copper(II) diselenite in C2/c by r2SCAN+U+rVV10 -> energy lowering from the trial's own spin structure to the most stable one found, whether collinear or non-collinear 0.0 meV per magnetic atom, energy lowering due to spin noncollinearity with the structure frozen 0.0 meV per magnetic atom, noncollinear stabilization energy relative to the most stable collinear configuration 0.0 meV per magnetic atom, noncoplanar stabilization energy relative to the most stable coplanar or collinear spin configuration 0.0 meV per magnetic atom, energy gain of the most stable spin configuration, collinear or otherwise, over ferromagnetic alignment 17 meV per magnetic atom, magnetisation μ₀M with spins free to rotate 0.00 T